Ti3B2 (P4/mbm, no. 127) | r2SCAN | volume of the conventional unit cell: 117.4 Å³ | number of formula units Z: 2 | volume per atom: 11.74 Å³
LiBiO2 (R-3m, no. 166) | PBE | volume of the conventional unit cell (hexagonal axes, Z = 3): 165.5 Å³ | volume per atom: 13.79 Å³